Task: estimate the LAK result for Cu2AuIn (space group #123).
Answer: unit cell volume (Z = 1) 65.78 Å³

Task: estimate the r2SCAN result for Sr2Cu2NiO2Se2 (space group #139).
Answer: unit cell volume (Z = 2) 299.8 Å³

Task: estimate the PBEsol result for Ti2NbGe (space group #11).
Answer: unit cell volume (Z = 2) 127.2 Å³

Task: estimate the r2SCAN result for BiZr3F15 (space group #160).
Answer: unit cell volume (hexagonal axes, 57 atoms) 803.7 Å³ and volume per atom 14.10 Å³

Q: What does PBEsol give for Ba3SiSe3SO (space group Cm)?
A: The unit cell volume is 518.6 Å³ and the number of atoms in the cell is 18.

Q: What does r2SCAN give for NiMn2F6 (space group #136)?
A: The unit cell volume is 221.6 Å³ and the number of atoms in the cell is 18.

Q: What does HSE06 give for AgZnInTe3 (space group #8)?
A: The unit cell volume is 389.0 Å³ and the number of atoms in the cell is 12.

Task: estimate the PBEsol result for Ta2O5 (space group #65).
Answer: unit cell volume 193.7 Å³ and number of formula units Z 2

Task: estimate the r2SCAN result for SrTa2O3(BO3)2 (space group #155).
Answer: unit cell volume (hexagonal axes, Z = 3) 502.7 Å³ and volume per atom 11.97 Å³

Q: What does SCAN give for HfOs (space group #221)?
A: The unit cell volume is 33.23 Å³ and the number of formula units Z is 1.

Task: estimate the LDA result for HfTiC2 (space group #187).
Answer: unit cell volume 43.09 Å³, number of formula units Z 1 and volume per atom 10.77 Å³

Task: estimate the HSEsol result for spinel ZnSc2S4.
Answer: unit cell volume (56 atoms) 1129 Å³ and volume per atom 20.16 Å³

Task: estimate the r2SCAN result for InAl4S7 (space group #31).
Answer: unit cell volume (Z = 2) 583.2 Å³ and volume per atom 24.30 Å³

Q: What does EAM (force field) give for Pt3Au (space group P4/mmm)?
A: The unit cell volume is 62.52 Å³ and the number of atoms in the cell is 4.

Task: estimate the r2SCAN result for Zr3C2 (space group P-3m1).
Answer: unit cell volume 78.65 Å³, number of atoms in the cell 5 and volume per atom 15.73 Å³

Task: estimate the HSEsol result for Cs2AgCuBr6 (space group #65).
Answer: unit cell volume (20 atoms) 611.4 Å³